Calculated properties

Li2MgSiTe4 [I-42m] by HSE06 → conventional cell volume 483.0 Å³, number of atoms in the cell 16
InGa3O6 [R3] by MACE-MPA-0+D3(BJ) (machine-learned potential) → conventional cell volume (hexagonal axes) 316.1 Å³, number of formula units Z 3
FeCo4Ge [C2/m] by r2SCAN → conventional cell volume 137.8 Å³, number of atoms in the cell 12
Ta6W5Ru [Immm] by r2SCAN → conventional cell volume 398.4 Å³, number of formula units Z 2
Y3AgSe5 [Cm] by HSEsol → conventional cell volume 470.5 Å³, number of formula units Z 2
Sc4Rh2PdZn [R-3m] by r2SCAN → conventional cell volume (hexagonal axes, Z = 3) 415.9 Å³
Hf2ZrC3 [P-3m1] by PBEsol → conventional cell volume (6 atoms) 74.30 Å³
K3Si2F11 [Cmme] by r²SCAN+rVV10 → conventional cell volume 972.8 Å³, number of atoms in the cell 64, volume per atom 15.20 Å³
Ba2Pt4In3Sb [P-4m2] by r2SCAN → conventional cell volume 244.5 Å³, number of formula units Z 1
alpha-Na2B4O7 [P-1] by PET-MAD (a learned potential that was trained on r²SCAN), at its own relaxed structure and not DFT's → conventional cell volume (52 atoms) 581.4 Å³
Li7Co5O12 [P-1] by r²SCAN+U → conventional cell volume 191.0 Å³, number of formula units Z 1
Mo2IrCo5 [Amm2] by PBEsol → conventional cell volume (Z = 2) 187.8 Å³, volume per atom 11.74 Å³
Ca3Fe2O5F2 [I4/mmm] by PBEsol (remark: doubtful) → conventional cell volume (Z = 2) 281.7 Å³
BaAgBi [P-6m2] by r2SCAN → conventional cell volume (3 atoms) 101.8 Å³, volume per atom 33.95 Å³
Cs3K(TeO3)2 [P-3m1] by r²SCAN+rVV10 → conventional cell volume 288.0 Å³, number of formula units Z 1, volume per atom 24.00 Å³
SrNi2Rh3 [P6/mmm] by r2SCAN → conventional cell volume (Z = 1) 96.36 Å³
Ra2Cu2PuSe5 [C2/m] by r²SCAN+rVV10 → conventional cell volume (Z = 2) 537.2 Å³
Ni2TaAl3 [Cmmm] by r2SCAN → conventional cell volume 163.0 Å³, number of formula units Z 2
CsBiCl6 [R-3m] by HSE06 → conventional cell volume (hexagonal axes) 878.0 Å³, number of formula units Z 3
Na2Pd3Ge [R-3m] by r²SCAN+rVV10 → conventional cell volume (hexagonal axes, 18 atoms) 309.2 Å³
Ag2ZrP2 [P-3m1] by LDA → conventional cell volume 86.84 Å³, number of atoms in the cell 5
PtCuZn [P3m1] by r2SCAN → conventional cell volume (Z = 1) 40.20 Å³
Fe2Pd3Au [P4/mmm] by HSEsol → conventional cell volume (Z = 1) 86.81 Å³, volume per atom 14.47 Å³
Mo3Ni2 [C2/m] by EAM (force field) → conventional cell volume (10 atoms) 143.1 Å³